{"formula": "GeSi10C", "sg": "P3m1", "case": "+0.75% biaxial strain in the (11-20) plane", "xc": "DFT-PBEsol", "lowest ω_opt(Γ) (< 0 if imaginary) [1/cm]": 64.47}
{"formula": "Mg₂PdAu₆", "sg": "C2/m", "xc": "DFT-r2SCAN", "reflectance at 450 nm [%]": 51, "reflectance at 550 nm [%]": 65, "reflectance at 633 nm [%]": 73, "reflectance at 650 nm [%]": 74}
{"formula": "Rh₆Zn₅Ga", "sg": "Cmmm", "xc": "DFT-r2SCAN", "formation energy [eV atom⁻¹]": -0.53}
{"formula": "Tl₂CeI₆", "sg": "R3̄", "xc": "r2SCAN+rVV10", "calculated electronic band gap [eV]": 0.92}
{"formula": "CaFeO₃", "sg": "P1̄", "xc": "r2SCAN+U", "Fe 3d PDOS per atom integrated over occupied states": 5.7, "VBM-referenced center of mass of the occupied Fe 3d partial DOS [eV]": -5.54, "O 2p PDOS per atom integrated over occupied states": 5.1, "VBM-referenced center of mass of the occupied O 2p partial DOS [eV]": -2.44}
{"formula": "Ti₂CoPd", "sg": "P4/mmm", "case": "(102) surface plane, Ti₂CoPd termination above Ti₂CoPd", "xc": "DFT-r2SCAN", "vertical relaxation of surface titanium (negative towards the centre of the slab) [Å]": 0.05, "vertical relaxation of surface palladium (negative towards the centre of the slab) [Å]": -0.13, "vertical relaxation of surface cobalt (negative towards the centre of the slab) [Å]": -0.31}
{"formula": "Y₂Pt₄P₃", "sg": "I4̄m2", "xc": "DFT-r2SCAN", "bare Drude plasma energy [eV]": 2.92, "lowest principal unscreened plasma frequency [eV]": 1.15, "lowest plasmon energy ħω_pl [eV]": 18.57, "solar absorptance at zero transmittance [%]": 52, "T_lum (film thickness 10 nm) [%]": 31, "energy width ΔE of the hyperbolic window [eV]": 0.10}
{"formula": "monazite-type CaSeO4", "sg": "P21/c", "xc": "DFT-r2SCAN", "formation energy [eV atom⁻¹]": -1.81, "experiment": "CaSeO4 (phase not stated): formation enthalpy -265.25 kcal/mol (298 K)"}
{"formula": "Ag8Te3Se", "sg": "P1", "case": "electrons", "xc": "HSE06 with spin–orbit coupling", "300 K Seebeck coefficient when doped to 1e+18 carriers per cubic centimeter [μV/K]": -295, "300 K Seebeck coefficient when doped to 1e+19 carriers per cubic centimeter [μV/K]": -120, "300 K Seebeck coefficient when doped to 1e+20 carriers per cubic centimeter [μV/K]": -30}
{"formula": "Ca3ZnO4", "sg": "Cmmm", "xc": "DFT-r2SCAN", "remark": "doubtful", "hole eff. mass (directional harmonic avg.) [m_0]": 1.221}
{"formula": "Mg₄CdSe₅", "sg": "P3m1", "xc": "r2SCAN+rVV10 shifted to the HSE06 gap", "static refractive index n(0)": 2.15, "high-frequency dielectric constant": 4.64, "refractive index at 589 nm": 2.26, "birefringence Δn at long wavelengths": 0.016, "refractive-index anisotropy at 589 nm": 0.010, "photon energy hν at the 1 per micron onset of direct absorption [eV]": 2.64}
{"formula": "Sr₂GaNbO₆", "sg": "I4/m", "xc": "EV93", "remark": "doubtful", "hole eff. mass (directional harmonic avg.) [m_0]": 1.530}